- TiAgZn (space group P-6m2), on the lattice of HfAgZn: SevenNet-0 (machine-learned potential) lowest optical phonon frequency at Γ (imaginary shown as negative) 39.98 cm-1
- ZnPb2HgS4 (space group P-42m), lattice fixed to that of ZnCd2HgS4: HSE06 hybrid DFT lowest optical phonon frequency at Γ (imaginary shown as negative) -81.04 cm-1
- LaCuAs (space group P63/mmc): PET-MAD-S 1.6 (machine-learned potential) lowest optical phonon frequency at Γ (imaginary shown as negative) 78.36 cm-1
- GePtS2Se2 (space group Imm2): PET-OMat-S (machine-learned potential) lowest optical phonon frequency at Γ (imaginary shown as negative) 78.33 cm-1, average κ_L at 300 K 9.290 W/m-K, mean κ_lat of the monoisotopic crystal at T = 300 K 9.488 W/m-K
- CdIn2SiN4 (space group I-42m), pressurized to 10 GPa: PET-MAD-S 1.6 (machine-learned potential) lowest optical phonon frequency at Γ (imaginary shown as negative) 119.5 cm-1
- Bi3SbS3Te3 (space group Pm): rVV10 lowest optical phonon frequency at Γ (imaginary shown as negative) -41.25 cm-1
- Ti2AlN MAX phase, +2% strain along the [1-100] axis, no transverse cell relaxation: MACE-MPA-0 (machine-learned potential) lowest optical phonon frequency at Γ (imaginary shown as negative) 98.10 cm-1
- W2TaNbC4 (space group Pmmm): PET-OMAD-S (machine-learned potential) lowest optical phonon frequency at Γ (imaginary shown as negative) -88.31 cm-1
- InAl3B2Sb6 (space group P3m1): GGA-PBEsol lowest optical phonon frequency at Γ (imaginary shown as negative) 27.41 cm-1
- Pt2Cu3 (space group R-3m), (0001)-plane biaxial strain: +2.4%: GGA-PBEsol lowest optical phonon frequency at Γ (imaginary shown as negative) 50.36 cm-1
- LuCu4In (space group F-43m), under biaxial strain of +3.6% in the (001) plane, other dimensions fixed: GGA-PBEsol lowest optical phonon frequency at Γ (imaginary shown as negative) 97.44 cm-1
- InGa2Al3P6 (space group P3m1): GGA-PBEsol lowest optical phonon frequency at Γ (imaginary shown as negative) 42.12 cm-1
- TaNbCS2 (space group C2/m): rVV10 lowest optical phonon frequency at Γ (imaginary shown as negative) 95.16 cm-1
- Ca3Se2Te (space group P-3m1): GGA-PBEsol lowest optical phonon frequency at Γ (imaginary shown as negative) 82.74 cm-1, one-third of the trace of the high-frequency dielectric tensor 6.283, mean linear expansion coefficient α at 300 K 15.01 ppm/K, linear thermal expansion coefficient perpendicular to the c axis at 300 K 15.39 ppm/K, α_c at 300 K 14.24 ppm/K, heat-capacity-weighted average of the mode Grüneisen parameters at 300 K 1.469
- SrHN (space group Cmcm): PET-MAD-S 1.6 (machine-learned potential) lowest optical phonon frequency at Γ (imaginary shown as negative) 112.2 cm-1
- VNi5 (space group C2/m), +0.5% uniaxial strain along [001]: MEAM (force field) lowest optical phonon frequency at Γ (imaginary shown as negative) 160.4 cm-1